DFT results

r²SCAN+U predicts that RbMnScF6 (rubidium manganese scandium fluoride) [P312] has a total magnetic moment per atom of 0.56 μ_B/atom.
r²SCAN+rVV10 predicts that the (10-10) facet of Ca9Bi3N2 (calcium bismuth nitride) [P-3m1] (outermost layer half a layer of CaBi, subsurface 2 Ca) has a direction-averaged surface stress (tensile positive) of 0.5 N/m.